Calculated properties

Compound; Space group; System; Theory; Remark; Result
Ca4Nb2O9; P21/c; (001) surface, ending in half a plane of Ca over O, from the bulk band edges; HSE06; -; surface ionization energy 5.03 eV
Sr3CaSb2S; Immm; -; r2SCAN+rVV10; "has imaginary modes; without LO-TO splitting"; highest Γ-point phonon frequency 393 cm-1